Computed values

Crystal & Space group & Functional & Electron mobility calculated with full electron–phonon matrix elements [cm2/V·s] \\
\hline
TbZnPO & P4/nmm, No. 129 & full matrix elements in PBEsol, on HSE06's bands & 73 \\